We ran r²SCAN on calcite-type YbBO$_{3}$ and found that its distance to the convex hull is 35 meV atom⁻¹, its E$_{coh}$ is 6.46 eV atom⁻¹, its crystal density is 6.75 g/cm3 and its formation energy with SOC is -3.140 eV atom⁻¹. We ran r²SCAN on Na2NpS4Sc in #10 and found that its distance to the convex hull is 25 meV atom⁻¹, its E$_{coh}$ is 4.74 eV atom⁻¹, its crystal density is 4.28 g/cm3 and its formation energy with SOC is -1.908 eV atom⁻¹. We ran r2SCAN+rVV10 on C$_{8}$H$_{5}$BrN$_{2}$S in P$\bar{1}$, triclinic and found that its distance to the convex hull is 333 meV atom⁻¹, its E$_{coh}$ is 5.06 eV atom⁻¹ and its crystal density is 2.03 g/cm3. When PdCl$_{3}$ in C2/c, monoclinic is calculated with r²SCAN, the distance to the convex hull is 0.0 meV atom⁻¹, the E$_{coh}$ is 2.59 eV atom⁻¹ and the crystal density is 3.82 g/cm3.